Simulation summary

formula & space group & theory & result \\
\hline
lithium oxalate & P2$_1$/c & r2SCAN & ion-clamped dielectric constant 2.52; vibrational part of the static dielectric constant 6.31; refractive index 1.59; Δn 0.194; R (below E$_g$) 0.052; electronic polarizability 6.19 Å³ per formula unit \\
Lu$_2$ZnO$_4$ & C2/m & HSE06 & ion-clamped dielectric constant 3.63; refractive index 1.91; Δn 0.059; R (below E$_g$) 0.097; electronic polarizability 10.4 Å³ per formula unit \\
zinc hexafluorotitanate & Fm$\bar{3}$m & HSE06 & ion-clamped dielectric constant 2.23; refractive index 1.49; Δn 0.000; R (below E$_g$) 0.039; electronic polarizability 8.08 Å³ per formula unit \\
Sr2ZnGe2O7 & P-421m & HSE06 & ion-clamped dielectric constant 2.91; refractive index 1.71; Δn 0.005; R (below E$_g$) 0.068; electronic polarizability 16.5 Å³ per formula unit \\